First-principles data

At the HSE06, on r²SCAN+rVV10's cells level, Tl6PbI10 (P-31c) shows a V(dE_g/dV) from HSE06 of 4.08 eV and a pressure coefficient of the HSE06 band gap of -209.0 meV per GPa.